{"compound": "AlInO3", "space_group": "#160", "system": "(0001) plane strained biaxially by -2.4%", "method": "DFT-PBEsol", "CBM effective mass [m₀]": 0.28}
{"compound": "AgBrHgS", "space_group": "#51", "method": "r²SCAN+D4", "CBM effective mass [m₀]": 0.34}
{"compound": "ClIn2N", "system": "sheet", "method": "PBEsol+D3(BJ)", "CBM effective mass [m₀]": 0.17}
{"compound": "Ca2HfO4", "space_group": "#55", "method": "DFT (r2SCAN)", "CBM effective mass [m₀]": 0.72}
{"compound": "villiaumite (FNa)", "system": "[110] axis strained by -3%, remaining dimensions unchanged", "method": "DFT-PBE", "CBM effective mass [m₀]": 0.56}
{"compound": "WZ AlAs", "method": "DFT-PBEsol", "remark": "doubtful", "CBM effective mass [m₀]": 0.31, "observed": "AlAs (F-43m): electron mass 0.71 m_e (density-of-states, X minimum)"}
{"compound": "PbTiO3", "space_group": "Amm2", "method": "DFT (r2SCAN)", "CBM effective mass [m₀]": 1.06}
{"compound": "CdNaP", "space_group": "#194", "method": "r²SCAN+rVV10", "CBM effective mass [m₀]": 0.09}